r2SCAN+rVV10 predicts that Ba4IrSe (C2/m) has a unit cell volume of 560.5 Å³, a number of formula units Z of 2 and a volume per atom of 46.71 Å³.
r²SCAN predicts that YSc$_4$N$_5$ (I4/m) has a cell volume (Z = 2) of 242.8 Å³.
PBEsol predicts that Ni$_2$Cu$_3$Ag$_3$Al$_2$ (Pm) has a volume of the conventional unit cell of 135.2 Å³, a number of atoms in the cell of 10 and a volume per atom of 13.52 Å³.
r²SCAN predicts that chalcopyrite AgGaTe$_2$ has a cell volume V of 488.2 Å³, a number of atoms in the cell of 16 and a volume per atom of 30.51 Å³.
MACE-MPA-0+D3(BJ) (machine-learned potential) predicts that phenacite-type Ge$_3$N$_4$ has a unit cell volume of 174.5 Å³, a number of formula units Z of 2 and a volume per atom of 12.47 Å³.
PBE+D3(BJ) gives ZrSnSe$_4$ (P2/m) a cell volume (Z = 1) of 150.2 Å³ and a volume per atom of 25.04 Å³.
LAK gives BaSb$_2$O$_6$ (P$\bar{3}$1m) a cell volume of 143.8 Å³ and a number of atoms in the cell of 9.
PET-OMat-S (machine-learned potential) gives HfMoN2 (P-6m2) a cell volume of 42.99 Å³ and a number of atoms in the cell of 4.
PBE predicts that Ag$_2$Cu$_3$AuSn$_2$ (Pm) has a volume of the conventional unit cell (8 atoms) of 136.2 Å³.
rev-vdW-DF2 predicts that MoSeTe (P$\bar{3}$m1) has a unit cell volume of 137.2 Å³, a number of atoms in the cell of 6 and a volume per atom of 22.87 Å³.
HSE06 predicts that Li3CoF5 (P21) has a cell volume V (Z = 4) of 340.2 Å³.
r²SCAN gives Ba$_3$Pb$_2$O$_7$ (I4/mmm) a unit cell volume of 409.5 Å³ and a number of formula units Z of 2.